{"compound": "Rb2PtS2", "space_group": "Immm, No. 71", "method": "PET-OMat-S+D3(BJ) (machine-learned potential)", "unit cell volume (Z = 2) [Å³]": 257.8}
{"compound": "CrTaO4", "space_group": "Cmmm, No. 65", "method": "PET-OMat-S (machine-learned potential)", "unit cell volume (Z = 2) [Å³]": 135.4}
{"compound": "stannite BeCu2SnSe4", "space_group": "I-42m", "method": "r2SCAN", "cell volume (16 atoms) [Å³]": 344.4}
{"compound": "AgTi6S12", "space_group": "C2/m, No. 12", "method": "r2SCAN", "volume of the unit cell (38 atoms) [Å³]": 769.9}